formula & space group & theory & volume [Å³/atom] \\
\hline
CaFe2AsN & Cmcm & DFT (r2SCAN) & 14.4 \\
Ag2MoO5 & P-1 & r²SCAN+U & 14.2 \\